compound, space group, case, theory, remark, result, observed
W5VTa6, Immm, -, DFT (r2SCAN), -, states at the Fermi level per eV per atom of its element (Ta 5d) 0.44; states at the Fermi level per eV per atom of its element (V 3d) 0.79; states at the Fermi level per eV per atom of its element (W 5d) 0.62, -
HfBiS3, Pnma, -, r2SCAN+rVV10, -, energy of formation -1.1 eV/atom, -
VZnLa2O6, P2_1/c, -, r2SCAN+U, -, largest spin moment within a sphere 0.77 μB; best other order less best altermagnet -0.9 meV per magnetic atom, -
CsCuHfTe3, Cmcm, -, r2SCAN+rVV10, -, volume 32 Å³/atom, -
LaSiBO5 stillwellite, P3_1, "B-on-Si antisite defect (BSi), in the growth that favours it most", r2SCAN with HSE06 band edges, -, formation energy with Fermi level at valence band top (charge +1) 0.54 eV; formation energy with Fermi level at valence band top (charge 0) 1.51 eV; formation energy with Fermi level at valence band top (charge -1) 3.04 eV, -
Pt2SrSbAs, P4/nmm, -, DFT (r2SCAN), -, reflectance (450 nm) 33 %; reflectance (550 nm) 52 %; reflectance (633 nm) 56 %; reflectance (650 nm) 59 %, -
Mo2TaW2N5, P3m1, -, OFR2, -, energy of formation -0.6 eV/atom, -
ordered Hg0.5Zn0.5Se, P-4m2, -, r2SCAN+SOC, -, valence spin splitting 0.00 meV; conduction spin splitting 0.00 meV; conduction spin splitting coefficient α 0.14 eV Å, -
"a-Si82C13H5 (at.%, 2.336 g/cc)", -, -, DFT (r2SCAN), a learned potential made the glass, static dielectric constant 15.728, -
RbAg2ThCl8, P-1, -, r2SCAN+rVV10, -, net moment 0.0 μB/atom, -
Al4FeMn3, P4/mmm, "-4.5% uniaxial strain along [001], other dimensions held", PBEsol+DMFT, -, largest lasting moment of a d shell in the paramagnet 1.952 μB; largest instantaneous moment of a d shell 2.547 μB, -
MnAg4Y3S8, C2/m, -, DFT (r2SCAN), "has imaginary modes; may be too low, without LO-TO splitting", highest phonon frequency 312 cm-1, -
Al9NiLa, P6_3/mmc, -, DFT (r2SCAN), -, states at the Fermi level per eV per atom of its element (La 5d) 0.97; states at the Fermi level per eV per atom of its element (La 4f) 0.14; states at the Fermi level per eV per atom of its element (Ni 3d) 0.31; states at the Fermi level per eV per atom of its element (Al 3p) 0.23, -
GdCuI, C2/m, -, r2SCAN+rVV10, -, net moment 0.0 μB/atom, -
h-BN-type ZnO, P6_3/mmc, -, DFT (r2SCAN), -, hole mass (in the ab plane) 2.9 m_e; hole mass (along c) 0.51 m_e, "ZnO (P63mc): hole mass = 0.59 m_e (in the basal plane, polaron mass); ZnO (phase not stated): hole mass = 0.59 m_e (along c, 1.6 K, magnetoreflection)"
ordered Mg0.125Zn0.875Se, F-43m, Zn interstitial (Zn_{i}), r2SCAN with HSE06 band edges, further charges may be stable, transition level above valence band (+2/0) 1.99 eV; transition level below conduction band (+2/0) 0.50 eV, -